Computed values

NbO8P2Pb (C2/m) | HSE06 hybrid DFT | ΔE_f: -2.24 eV/atom
F8Gd2Sr (C2/m) | r2SCAN meta-GGA | ΔE_f: -4.34 eV/atom
Ge4LiSc4 (Pnma) | r2SCAN meta-GGA | ΔE_f: -0.86 eV/atom
AlAs2Ga (Pmm2) | GGA-PBEsol | ΔE_f: -0.37 eV/atom
O3PdRa2 (Immm) | r2SCAN meta-GGA | ΔE_f: -2.04 eV/atom
Ba2LuAgO4 (P4/mmm) | HSE06 hybrid DFT | ΔE_f: -2.52 eV/atom
InSZr3 (C2/m) | r2SCAN meta-GGA | ΔE_f: -0.91 eV/atom
Sr3MnSn2O9 (P-3m1) | r²SCAN+U | ΔE_f: -2.52 eV/atom
RaHfSi3O9 (P-6c2) | r2SCAN meta-GGA | ΔE_f: -3.30 eV/atom
AgWAsO6 (P-31c) | r2SCAN meta-GGA | ΔE_f: -1.48 eV/atom
ZrRuZn11 (C2/m) | r2SCAN meta-GGA | ΔE_f: -0.15 eV/atom
Y27GaB53 (P-6m2) | r2SCAN meta-GGA | ΔE_f: -0.62 eV/atom